rhombohedral ordered Mg<sub>0.4</sub>Cd<sub>0.6</sub>S<sub>0.6</sub>Se<sub>0.4</sub> [R3m, no. 160] was studied in r²SCAN+rVV10 (remark: doubtful: it includes the strain energy of another functional's geometry), where its formation enthalpy equals -1.1 eV/atom.